Computed values

According to DD-RSH-CAM with spin-orbit coupling, zinc-blende BePo [F-43m] has a calculated excess of the least direct gap over the band gap by DD-RSH-CAM of 0.32 eV.